{"formula": "monoclinic BaRu2O8", "sg": "C2/m", "xc": "r2SCAN meta-GGA", "remark": "the crystal is unstable", "energy required to liberate one O2 molecule [eV per molecule]": -1.04}
{"formula": "double perovskite Ba2CaIrO6", "xc": "r2SCAN meta-GGA", "energy required to liberate one O2 molecule [eV per molecule]": 4.06, "first-step weight loss due to O2 release [%]": 4.4}